Simulation summary

1. Pm-3n V3Sn(100) on P63mc CdS(11-20): r2SCAN+rVV10 shortest interatomic distance across the interface 2.24 Å, interfacial dipole -1.01 eV
2. P63/mmc TaS2(0001) on Fm-3m BaSe(100): r2SCAN+rVV10 shortest interatomic distance across the interface 3.26 Å, interfacial dipole 1.52 eV
3. AlB2-type YSi2(11-20) deposited on monoclinic BeP2(110): r2SCAN+rVV10 shortest interatomic distance across the interface 2.30 Å, interfacial dipole -1.46 eV
4. Fddd BaAu2P4(001) on F-43m GaAs(110): r2SCAN+rVV10 shortest interatomic distance across the interface 2.35 Å
5. F-43m InP(100) on I4/mmm BaO2(001): r2SCAN+rVV10 shortest interatomic distance across the interface 1.56 Å
6. hexagonal Ru(10-11) deposited on tetragonal LaCuOSe(101): r2SCAN+rVV10 shortest interatomic distance across the interface 2.07 Å, interfacial dipole 1.34 eV
7. fcc Au(111) deposited on trigonal Mg4Ta2O9(0001): r2SCAN+rVV10 shortest interatomic distance across the interface 2.84 Å, interfacial dipole 1.16 eV
8. P-4m2 AlInAs2(001) [zincblende (100)] on I-42d ZnSnAs2(100), fit 3: r2SCAN+rVV10 shortest interatomic distance across the interface 2.42 Å
9. rutile IrO2(100) deposited on orthorhombic La3TaO7(001): r2SCAN+rVV10 shortest interatomic distance across the interface 1.99 Å, interfacial dipole 0.56 eV
10. SiO2(100) [P4_12_12] deposited on orthorhombic Zn2SnO4(010) [spinel (110)]: r2SCAN+rVV10 shortest interatomic distance across the interface 1.59 Å
11. hexagonal VB2(10-11) deposited on hexagonal BeO(10-10): r2SCAN+rVV10 shortest interatomic distance across the interface 1.64 Å, interfacial dipole 0.919 eV
12. tetragonal TiAl3(112) deposited on monoclinic Nb2O5(100): r2SCAN+rVV10 shortest interatomic distance across the interface 1.84 Å, interfacial dipole -0.73 eV
13. hexagonal Ru(0001) deposited on wurtzite-derived Mg2PN3(100): r2SCAN+rVV10 shortest interatomic distance across the interface 2.28 Å, interfacial dipole 2.48 eV
14. β-Mo2N(101) deposited on trigonal La2O3(0001): r2SCAN+rVV10 shortest interatomic distance across the interface 2.03 Å, interfacial dipole 0.88 eV
15. marcasite-type CuSe2(010) deposited on cubic YN(100): r2SCAN+rVV10 shortest interatomic distance across the interface 2.92 Å, interfacial dipole 1.40 eV
16. B2 TiRe(100) deposited on tetragonal TaP(001): r2SCAN+rVV10 shortest interatomic distance across the interface 2.48 Å, Φ(TiRe) − Φ(TaP) 0.220 eV
17. orthorhombic CaAg(010) deposited on monoclinic Y2SiO5(11-1): r2SCAN+rVV10 shortest interatomic distance across the interface 2.21 Å, interfacial dipole 1.07 eV
18. hexagonal Be(10-11) deposited on tetragonal InGaP2(100) [zincblende (110)], lattice match 3: r2SCAN+rVV10 shortest interatomic distance across the interface 2.17 Å, interfacial dipole 0.698 eV
19. hexagonal YGa2(0001) deposited on rhombohedral BaTiF6(11-20): r2SCAN+rVV10 shortest interatomic distance across the interface 2.15 Å, interfacial dipole -0.95 eV
20. cubic HfN(100) deposited on trigonal Ag2BaS2(0001): r2SCAN+rVV10 shortest interatomic distance across the interface 2.56 Å, interfacial dipole -1.04 eV
21. SiO2(101) [P4_12_12] deposited on α-CdP2(100): r2SCAN+rVV10 shortest interatomic distance across the interface 1.66 Å
22. cubic MgAg(100) deposited on cubic CdF2(111), lattice match 3: r2SCAN+rVV10 shortest interatomic distance across the interface 1.93 Å, interfacial dipole -1.07 eV
23. monoclinic NbAs2(001) deposited on cubic BaZrO3(110): r2SCAN+rVV10 shortest interatomic distance across the interface 2.00 Å, interfacial dipole 1.09 eV
24. B20 PdGa(100) deposited on orthorhombic InBr(010): r2SCAN+rVV10 shortest interatomic distance across the interface 2.63 Å, interfacial dipole 0.55 eV
25. fcc Ag(111) deposited on rhombohedral CrI3(0001): r2SCAN+rVV10 shortest interatomic distance across the interface 2.88 Å, interfacial dipole -0.57 eV
26. hexagonal Ru2B3(10-10) deposited on orthorhombic PtF4(110): r2SCAN+rVV10 shortest interatomic distance across the interface 1.31 Å, interfacial dipole -2.98 eV
27. Pm-3n Mo3Ge(110) on F-43m TiPtGe(110): r2SCAN+rVV10 shortest interatomic distance across the interface 2.55 Å, interfacial dipole -0.30 eV
28. orthorhombic CrB(111) deposited on rhombohedral KPrTe2(0001): r2SCAN+rVV10 shortest interatomic distance across the interface 3.14 Å, interfacial dipole 2.69 eV
29. hcp Tl(10-10) deposited on tetragonal Si3Ge(210) [diamond structure (310)]: r2SCAN+rVV10 shortest interatomic distance across the interface 2.78 Å, interfacial dipole -1.24 eV
30. rhombohedral Bi(0001) deposited on rock-salt CdO(100), lattice match 2: r2SCAN+rVV10 shortest interatomic distance across the interface 2.71 Å, interfacial dipole -0.269 eV
31. Fm-3m TaN(100) on I4/mmm K2UO4(001): r2SCAN+rVV10 shortest interatomic distance across the interface 1.97 Å, interfacial dipole 1.05 eV
32. cubic Ta3Al2C(100) deposited on tetragonal Zr3GeO8(001): r2SCAN+rVV10 shortest interatomic distance across the interface 1.76 Å, interfacial dipole 0.12 eV